Calculated properties

formula  symmetry  theory  result  measured
Fe10Co2P5  C2/m  r2SCAN  volumetric mass density 7.09 g/cm³; energy relative to competing phases 126 meV/atom; atomisation energy per atom 4.50 eV per atom; DOS at EF 0.58 per eV per atom  -
RbAuBr4  P21/c  r2SCAN+rVV10  volumetric mass density 5.11 g/cm³; energy relative to competing phases -26 meV/atom; atomisation energy per atom 2.62 eV per atom  RbAuBr4 (phase not stated): density = 4.92 g/cm³ (pycnometry)
Be5(BF4)2F8  C2  r2SCAN  volumetric mass density 2.41 g/cm³; energy relative to competing phases 14 meV/atom; atomisation energy per atom 5.29 eV per atom  -
Hg9Te5  P3m1  r2SCAN  volumetric mass density 8.66 g/cm³; atomisation energy per atom 1.20 eV per atom; DOS at EF 0.19 per eV per atom  -
NH4IO4  I41/a  r2SCAN+D4  volumetric mass density 3.14 g/cm³; energy relative to competing phases 302 meV/atom  density = 3.056 g/cm³ (tetragonal, 291 K)
C15 LaRu2  Fd-3m  r2SCAN  volumetric mass density 9.97 g/cm³; energy relative to competing phases 62 meV/atom; DOS at EF 1.01 per eV per atom  -
ZrNi2Ga5  I4/mmm  r2SCAN  volumetric mass density 7.98 g/cm³; energy relative to competing phases 40 meV/atom; atomisation energy per atom 4.12 eV per atom; DOS at EF 0.31 per eV per atom  -
Cs2BaF4  Cmmm  r2SCAN  volumetric mass density 3.69 g/cm³; energy relative to competing phases 85 meV/atom; atomisation energy per atom 4.33 eV per atom  -
Gd2BeO4  Pna21  r2SCAN  volumetric mass density 8.09 g/cm³; energy relative to competing phases 82 meV/atom; atomisation energy per atom 6.74 eV per atom  -
RbNbV2O8  Pnma  r2SCAN+rVV10  volumetric mass density 3.80 g/cm³; energy relative to competing phases -7 meV/atom; atomisation energy per atom 6.04 eV per atom  -
Mn(OH)Cl  Pmn21  r2SCAN+U+rVV10  volumetric mass density 3.38 g/cm³  -
Cs2S2  Immm  r2SCAN  volumetric mass density 3.18 g/cm³; atomisation energy per atom 2.95 eV per atom  density = 3.83 g/cm³
Co4RhO5(OH)5  P21  r2SCAN+U+rVV10  volumetric mass density 5.14 g/cm³; energy relative to competing phases 58 meV/atom  -
SnBrCl  R-3  r2SCAN+rVV10  volumetric mass density 3.42 g/cm³; atomisation energy per atom 3.05 eV per atom  -
Li2BeSi  P63mc  r2SCAN  volumetric mass density 1.53 g/cm³; energy relative to competing phases 19 meV/atom; atomisation energy per atom 3.11 eV per atom; DOS at EF 0.10 per eV per atom  -
Mo2WO9  Cmmm  PBE  volumetric mass density 4.720 g/cm³; mean distance to the closest neighbouring atom 1.911 Å; a-axis length 7.429 Å; length of lattice vector b 12.89 Å; unit-cell parameter c 3.820 Å; mean W–neighbor distance (6 nearest neighbors) 1.914 Å  -
Mg2FeGa3S8  Imm2  r2SCAN  volumetric mass density 3.55 g/cm³; atomisation energy per atom 3.80 eV per atom  -
AgLuS2  R-3m  r2SCAN+rVV10  volumetric mass density 7.08 g/cm³; energy relative to competing phases 22 meV/atom; atomisation energy per atom 4.97 eV per atom  -
HfTa3Ge  P4/nmm  PBE  volumetric mass density 14.15 g/cm³; energy relative to competing phases 60 meV/atom; atomisation energy per atom 7.18 eV per atom; DOS at EF 0.96 per eV per atom  -
LuSF  P213  PBE  volumetric mass density 6.83 g/cm³; energy relative to competing phases 41 meV/atom; atomisation energy per atom 5.67 eV per atom  LuSF (hexagonal β, P63/mmc): density = 6.73 g/cm³ (X-ray density)
Na2BeH4  P21/m  r2SCAN  volumetric mass density 1.20 g/cm³; energy relative to competing phases 6 meV/atom; atomisation energy per atom 2.49 eV per atom  -
CaMg3(CO3)4  R32  r2SCAN  volumetric mass density 2.89 g/cm³; energy relative to competing phases 5 meV/atom; atomisation energy per atom 5.85 eV per atom  density = 2.88 g/cm³ (huntite, X-ray)
HgSi2Cl6  R-3  r2SCAN+D4  volumetric mass density 3.18 g/cm³; energy relative to competing phases 63 meV/atom  -
MgAl2Ge2Se6  I-42m  r2SCAN+rVV10  volumetric mass density 3.74 g/cm³; energy relative to competing phases 51 meV/atom; atomisation energy per atom 3.83 eV per atom  -